Computed values

Crystal	Space group	Method	Remark	Result
monoclinic Hg2P3Cl	C2/c	HSE06+SOC	-	intrinsic conductivity per unit relaxation time (σ/τ) along the best-conducting principal axis at T = 900 K 0.00017 ×10¹⁸ per Ω m s; σ/τ (no doping, second principal direction, T = 900 K) 0.00014 ×10¹⁸ per Ω m s; undoped electrical conductivity over relaxation time along the third principal axis at 900 K 0.00012 ×10¹⁸ per Ω m s
orthorhombic HfP2 (hafnium diphosphide)	Pnma	HSE06+SOC	-	intrinsic electrical conductivity in the c direction divided by the relaxation time at room temperature 39 ×10¹⁸ per Ω m s; intrinsic electrical conductivity in the c direction divided by the relaxation time at 600 K 41 ×10¹⁸ per Ω m s; intrinsic electrical conductivity in the c direction divided by the relaxation time at 900 K 45 ×10¹⁸ per Ω m s
Y2MgGe2	P4/mbm	HSE06+SOC	-	intrinsic electrical conductivity in the a direction divided by the relaxation time at room temperature 120 ×10¹⁸ per Ω m s; intrinsic electrical conductivity in the a direction divided by the relaxation time at 600 K 120 ×10¹⁸ per Ω m s; intrinsic electrical conductivity in the a direction divided by the relaxation time at 900 K 120 ×10¹⁸ per Ω m s; intrinsic electrical conductivity in the c direction divided by the relaxation time at room temperature 230 ×10¹⁸ per Ω m s; intrinsic electrical conductivity in the c direction divided by the relaxation time at 600 K 230 ×10¹⁸ per Ω m s; intrinsic electrical conductivity in the c direction divided by the relaxation time at 900 K 230 ×10¹⁸ per Ω m s
tetragonal Ag2MgSnTe4	I-4	HSE06+SOC	-	intrinsic conductivity per unit relaxation time (σ/τ) at T = 600 K 0.00050 ×10¹⁸ per Ω m s; intrinsic conductivity per unit relaxation time (σ/τ) at T = 900 K 0.019 ×10¹⁸ per Ω m s
AgBiSeS	P63mc	HSE06+SOC	-	intrinsic electrical conductivity in the a direction divided by the relaxation time at 600 K 0.0051 ×10¹⁸ per Ω m s; intrinsic electrical conductivity in the a direction divided by the relaxation time at 900 K 0.14 ×10¹⁸ per Ω m s; intrinsic electrical conductivity in the c direction divided by the relaxation time at 600 K 0.00064 ×10¹⁸ per Ω m s; intrinsic electrical conductivity in the c direction divided by the relaxation time at 900 K 0.017 ×10¹⁸ per Ω m s
orthorhombic SrAu2SnSe4	I222	r2SCAN+SOC	The undoped crystal's own electrons and holes change the coefficient by 10 μV/K or more up to 10¹⁸ per cm³ at 900 K, and the second set's often at heavier doping and lower temperature too. Those values hang on the gap, and on giving electrons and holes the same relaxation time. r2SCAN usually makes a gap too narrow. HSE06 gives these bands a gap of 1.28 eV	intrinsic conductivity per unit relaxation time (σ/τ) at T = 600 K 0.00061 ×10¹⁸ per Ω m s; intrinsic conductivity per unit relaxation time (σ/τ) at T = 900 K 0.022 ×10¹⁸ per Ω m s
monoclinic Ba2MgGa2P4	C2/m	r2SCAN+SOC	The undoped crystal's own electrons and holes change the coefficient by 10 μV/K or more up to 10¹⁹ per cm³ at 600 K and up to 10²⁰ at 900 K, and the second set's often at heavier doping and lower temperature too. Those values, of which some even have their sign reversed, hang on the gap, and on giving electrons and holes the same relaxation time. r2SCAN usually makes a gap too narrow. HSE06 gives these bands a gap of 0.91 eV	undoped electrical conductivity over relaxation time along the third principal axis at room temperature 5.6e-05 ×10¹⁸ per Ω m s; undoped electrical conductivity over relaxation time along the third principal axis at 600 K 0.024 ×10¹⁸ per Ω m s; undoped electrical conductivity over relaxation time along the third principal axis at 900 K 0.20 ×10¹⁸ per Ω m s
orthorhombic La2MgZnS5	Cmc21	r2SCAN+SOC	-	intrinsic electrical conductivity in the a direction divided by the relaxation time at 900 K 0.00045 ×10¹⁸ per Ω m s; undoped electrical conductivity over relaxation time along the b axis at 900 K 0.00022 ×10¹⁸ per Ω m s; intrinsic electrical conductivity in the c direction divided by the relaxation time at 900 K 0.00037 ×10¹⁸ per Ω m s
triclinic BaP8	P-1	r2SCAN+SOC	The undoped crystal's own electrons and holes change the coefficient by 10 μV/K or more up to 10¹⁸ per cm³ at 900 K, and the second set's often at heavier doping and lower temperature too. Those values hang on the gap, and on giving electrons and holes the same relaxation time. r2SCAN usually makes a gap too narrow. HSE06 gives these bands a gap of 1.44 eV	intrinsic conductivity per unit relaxation time (σ/τ) at T = 600 K 0.00043 ×10¹⁸ per Ω m s; intrinsic conductivity per unit relaxation time (σ/τ) at T = 900 K 0.020 ×10¹⁸ per Ω m s
rhombohedral CdSnAsP	R3m	r2SCAN+SOC	The undoped crystal's own electrons and holes change the coefficient by 10 μV/K or more up to 10²⁰ per cm³ at 300 K, up to 10²⁰ at 600 K and up to 10²⁰ at 900 K, and the second set's often at heavier doping and lower temperature too. Those values, of which some even have their sign reversed, hang on the overlap, and on giving electrons and holes the same relaxation time. r2SCAN can close a real gap. HSE06 gives these bands a gap of 0.05 eV	intrinsic conductivity per unit relaxation time (σ/τ) at room temperature 3.6 ×10¹⁸ per Ω m s; intrinsic conductivity per unit relaxation time (σ/τ) at T = 600 K 7.9 ×10¹⁸ per Ω m s; intrinsic conductivity per unit relaxation time (σ/τ) at T = 900 K 13 ×10¹⁸ per Ω m s
AgBi2CuO2Se2	P-4m2	HSE06+SOC	-	intrinsic conductivity per unit relaxation time (σ/τ) at T = 600 K 0.0023 ×10¹⁸ per Ω m s; intrinsic conductivity per unit relaxation time (σ/τ) at T = 900 K 0.067 ×10¹⁸ per Ω m s
monoclinic SnIrS	P21/c	HSE06+SOC	-	intrinsic conductivity per unit relaxation time (σ/τ) along the best-conducting principal axis at T = 600 K 0.0083 ×10¹⁸ per Ω m s; intrinsic conductivity per unit relaxation time (σ/τ) along the best-conducting principal axis at T = 900 K 0.16 ×10¹⁸ per Ω m s; σ/τ (no doping, second principal direction, T = 600 K) 0.0052 ×10¹⁸ per Ω m s; σ/τ (no doping, second principal direction, T = 900 K) 0.091 ×10¹⁸ per Ω m s; undoped electrical conductivity over relaxation time along the third principal axis at 600 K 0.0026 ×10¹⁸ per Ω m s; undoped electrical conductivity over relaxation time along the third principal axis at 900 K 0.047 ×10¹⁸ per Ω m s
orthorhombic SrCuScSe2S	Cmcm	r2SCAN+SOC	The undoped crystal's own electrons and holes change the coefficient by 10 μV/K or more up to 10¹⁸ per cm³ at 900 K, and the second set's often at heavier doping and lower temperature too. Those values hang on the gap, and on giving electrons and holes the same relaxation time. r2SCAN usually makes a gap too narrow. HSE06 gives these bands a gap of 1.57 eV	intrinsic electrical conductivity in the a direction divided by the relaxation time at 600 K 0.00068 ×10¹⁸ per Ω m s; intrinsic electrical conductivity in the a direction divided by the relaxation time at 900 K 0.028 ×10¹⁸ per Ω m s; undoped electrical conductivity over relaxation time along the b axis at 600 K 0.00025 ×10¹⁸ per Ω m s; undoped electrical conductivity over relaxation time along the b axis at 900 K 0.010 ×10¹⁸ per Ω m s; intrinsic electrical conductivity in the c direction divided by the relaxation time at 600 K 0.00022 ×10¹⁸ per Ω m s; intrinsic electrical conductivity in the c direction divided by the relaxation time at 900 K 0.0093 ×10¹⁸ per Ω m s
rhombohedral CdIn4P4Se	R3m	HSE06+SOC	-	intrinsic conductivity per unit relaxation time (σ/τ) at T = 900 K 0.0021 ×10¹⁸ per Ω m s
WH	P63/mmc	r2SCAN+SOC	The undoped crystal's own electrons and holes change the coefficient by 10 μV/K or more up to 10²¹ per cm³ at 300 K, up to 10²¹ at 600 K and up to 10²¹ at 900 K, and the second set's often at heavier doping and lower temperature too. Those values hang on the overlap, and on giving electrons and holes the same relaxation time. r2SCAN can close a real gap	intrinsic conductivity per unit relaxation time (σ/τ) at room temperature 370 ×10¹⁸ per Ω m s; intrinsic conductivity per unit relaxation time (σ/τ) at T = 600 K 380 ×10¹⁸ per Ω m s; intrinsic conductivity per unit relaxation time (σ/τ) at T = 900 K 390 ×10¹⁸ per Ω m s
orthorhombic YSeS	Immm	HSE06+SOC	-	intrinsic conductivity per unit relaxation time (σ/τ) at T = 600 K 0.00016 ×10¹⁸ per Ω m s; intrinsic conductivity per unit relaxation time (σ/τ) at T = 900 K 0.016 ×10¹⁸ per Ω m s
trigonal Cs2PtC2	P-3m1	r2SCAN+SOC	The undoped crystal's own electrons and holes change the coefficient by 10 μV/K or more up to 10¹⁸ per cm³ at 900 K, and the second set's often at heavier doping and lower temperature too. Those values hang on the gap, and on giving electrons and holes the same relaxation time. r2SCAN usually makes a gap too narrow. HSE06 gives these bands a gap of 1.53 eV	intrinsic conductivity per unit relaxation time (σ/τ) at T = 600 K 0.0014 ×10¹⁸ per Ω m s; intrinsic conductivity per unit relaxation time (σ/τ) at T = 900 K 0.055 ×10¹⁸ per Ω m s
Sr3SiO	Imma	r2SCAN+SOC	The undoped crystal's own electrons and holes change the coefficient by 10 μV/K or more up to 10¹⁸ per cm³ at 600 K and up to 10¹⁹ at 900 K, and the second set's often at heavier doping and lower temperature too. Those values hang on the gap, and on giving electrons and holes the same relaxation time. r2SCAN usually makes a gap too narrow. HSE06 gives these bands a gap of 0.58 eV	intrinsic conductivity per unit relaxation time (σ/τ) at room temperature 0.00078 ×10¹⁸ per Ω m s; intrinsic conductivity per unit relaxation time (σ/τ) at T = 600 K 0.099 ×10¹⁸ per Ω m s; intrinsic conductivity per unit relaxation time (σ/τ) at T = 900 K 0.65 ×10¹⁸ per Ω m s
Sr2ZnSbP	Cmc21	r2SCAN+SOC	The undoped crystal's own electrons and holes change the coefficient by 10 μV/K or more up to 10¹⁸ per cm³ at 600 K and up to 10¹⁹ at 900 K, and the second set's often at heavier doping and lower temperature too. Those values hang on the gap, and on giving electrons and holes the same relaxation time. r2SCAN usually makes a gap too narrow. HSE06 gives these bands a gap of 0.62 eV	intrinsic electrical conductivity in the c direction divided by the relaxation time at room temperature 0.0015 ×10¹⁸ per Ω m s; intrinsic electrical conductivity in the c direction divided by the relaxation time at 600 K 0.12 ×10¹⁸ per Ω m s; intrinsic electrical conductivity in the c direction divided by the relaxation time at 900 K 0.60 ×10¹⁸ per Ω m s
Heusler Ru2TiSn	-	r2SCAN+SOC	The undoped crystal's own electrons and holes change the coefficient by 10 μV/K or more up to 10¹⁹ per cm³ at 300 K, up to 10¹⁹ at 600 K and up to 10²⁰ at 900 K, and the second set's often at heavier doping and lower temperature too. Those values hang on the gap, and on giving electrons and holes the same relaxation time. HSE06 gives these bands a gap of 0.66 eV	intrinsic conductivity per unit relaxation time (σ/τ) at room temperature 0.50 ×10¹⁸ per Ω m s; intrinsic conductivity per unit relaxation time (σ/τ) at T = 600 K 4.6 ×10¹⁸ per Ω m s; intrinsic conductivity per unit relaxation time (σ/τ) at T = 900 K 12 ×10¹⁸ per Ω m s
3C-SiC	F-43m	r2SCAN+SOC	-	intrinsic conductivity per unit relaxation time (σ/τ) at T = 900 K 0.00047 ×10¹⁸ per Ω m s
orthorhombic SrCa3Si2	Pmc21	r2SCAN+SOC	The undoped crystal's own electrons and holes change the coefficient by 10 μV/K or more up to 10¹⁸ per cm³ at 600 K and up to 10¹⁹ at 900 K, and the second set's often at heavier doping and lower temperature too. Those values, of which some even have their sign reversed, hang on the gap, and on giving electrons and holes the same relaxation time. r2SCAN usually makes a gap too narrow. HSE06 gives these bands a gap of 0.81 eV	intrinsic electrical conductivity in the a direction divided by the relaxation time at 600 K 0.020 ×10¹⁸ per Ω m s; intrinsic electrical conductivity in the a direction divided by the relaxation time at 900 K 0.30 ×10¹⁸ per Ω m s; undoped electrical conductivity over relaxation time along the b axis at 600 K 0.0046 ×10¹⁸ per Ω m s; undoped electrical conductivity over relaxation time along the b axis at 900 K 0.077 ×10¹⁸ per Ω m s; intrinsic electrical conductivity in the c direction divided by the relaxation time at 600 K 0.0095 ×10¹⁸ per Ω m s; intrinsic electrical conductivity in the c direction divided by the relaxation time at 900 K 0.13 ×10¹⁸ per Ω m s
PbNb3S6	P63/mcm	HSE06+SOC	-	intrinsic electrical conductivity in the a direction divided by the relaxation time at room temperature 170 ×10¹⁸ per Ω m s; intrinsic electrical conductivity in the a direction divided by the relaxation time at 600 K 160 ×10¹⁸ per Ω m s; intrinsic electrical conductivity in the a direction divided by the relaxation time at 900 K 160 ×10¹⁸ per Ω m s; intrinsic electrical conductivity in the c direction divided by the relaxation time at room temperature 4.9 ×10¹⁸ per Ω m s; intrinsic electrical conductivity in the c direction divided by the relaxation time at 600 K 4.9 ×10¹⁸ per Ω m s; intrinsic electrical conductivity in the c direction divided by the relaxation time at 900 K 4.9 ×10¹⁸ per Ω m s
CuAu-ordered GaAlAs2	-	HSE06+SOC	-	intrinsic electrical conductivity in the a direction divided by the relaxation time at 900 K 0.00015 ×10¹⁸ per Ω m s; intrinsic electrical conductivity in the c direction divided by the relaxation time at 900 K 0.00013 ×10¹⁸ per Ω m s
trigonal Ca3Mg2Cu2As4	P-3m1	HSE06+SOC	-	intrinsic conductivity per unit relaxation time (σ/τ) at T = 600 K 0.0017 ×10¹⁸ per Ω m s; intrinsic conductivity per unit relaxation time (σ/τ) at T = 900 K 0.051 ×10¹⁸ per Ω m s
elpasolite caesium silver indium chloride	-	r2SCAN+SOC	-	intrinsic conductivity per unit relaxation time (σ/τ) at T = 900 K 0.00081 ×10¹⁸ per Ω m s
tetragonal ThGeTe	I4/mmm	HSE06+SOC	-	intrinsic electrical conductivity in the a direction divided by the relaxation time at 600 K 210 ×10¹⁸ per Ω m s; intrinsic electrical conductivity in the a direction divided by the relaxation time at 900 K 280 ×10¹⁸ per Ω m s; intrinsic electrical conductivity in the c direction divided by the relaxation time at room temperature 42 ×10¹⁸ per Ω m s; intrinsic electrical conductivity in the c direction divided by the relaxation time at 600 K 44 ×10¹⁸ per Ω m s; intrinsic electrical conductivity in the c direction divided by the relaxation time at 900 K 48 ×10¹⁸ per Ω m s
triclinic Na2C6O4Br2·4H2O	P-1	r2SCAN+SOC	-	intrinsic conductivity per unit relaxation time (σ/τ) along the best-conducting principal axis at T = 900 K 0.0013 ×10¹⁸ per Ω m s; σ/τ (no doping, second principal direction, T = 900 K) 0.00023 ×10¹⁸ per Ω m s; undoped electrical conductivity over relaxation time along the third principal axis at 900 K 7.3e-05 ×10¹⁸ per Ω m s
orthorhombic AgGaTeSe	I212121	r2SCAN+SOC	The undoped crystal's own electrons and holes change the coefficient by 10 μV/K or more up to 10¹⁸ per cm³ at 900 K, and the second set's often at heavier doping and lower temperature too. Those values hang on the gap, and on giving electrons and holes the same relaxation time. r2SCAN usually makes a gap too narrow. HSE06 gives these bands a gap of 1.18 eV	intrinsic conductivity per unit relaxation time (σ/τ) at T = 600 K 0.0030 ×10¹⁸ per Ω m s; intrinsic conductivity per unit relaxation time (σ/τ) at T = 900 K 0.059 ×10¹⁸ per Ω m s
Bi3AsTe3	P21/m	HSE06+SOC	-	intrinsic conductivity per unit relaxation time (σ/τ) at room temperature 5.5 ×10¹⁸ per Ω m s; intrinsic conductivity per unit relaxation time (σ/τ) at T = 600 K 12 ×10¹⁸ per Ω m s; intrinsic conductivity per unit relaxation time (σ/τ) at T = 900 K 21 ×10¹⁸ per Ω m s
tetragonal ThAu2Si2	I4/mmm	r2SCAN+SOC	The undoped crystal's own electrons and holes change the coefficient by 10 μV/K or more up to 10²¹ per cm³ at 300 K, up to 10²¹ at 600 K and up to 10²¹ at 900 K, and the second set's often at heavier doping and lower temperature too. Those values, of which some even have their sign reversed, hang on the overlap, and on giving electrons and holes the same relaxation time. r2SCAN can close a real gap	intrinsic conductivity per unit relaxation time (σ/τ) at room temperature 330 ×10¹⁸ per Ω m s; intrinsic conductivity per unit relaxation time (σ/τ) at T = 600 K 330 ×10¹⁸ per Ω m s; intrinsic conductivity per unit relaxation time (σ/τ) at T = 900 K 320 ×10¹⁸ per Ω m s
orthorhombic TiS3 (titanium trisulphide)	Cmcm	r2SCAN+SOC	The undoped crystal's own electrons and holes change the coefficient by 10 μV/K or more up to 10¹⁹ per cm³ at 600 K and up to 10¹⁹ at 900 K, and the second set's often at heavier doping and lower temperature too. Those values hang on the gap, and on giving electrons and holes the same relaxation time. r2SCAN usually makes a gap too narrow. HSE06 gives these bands a gap of 1.00 eV	intrinsic electrical conductivity in the c direction divided by the relaxation time at room temperature 0.00096 ×10¹⁸ per Ω m s; intrinsic electrical conductivity in the c direction divided by the relaxation time at 600 K 0.15 ×10¹⁸ per Ω m s; intrinsic electrical conductivity in the c direction divided by the relaxation time at 900 K 1.1 ×10¹⁸ per Ω m s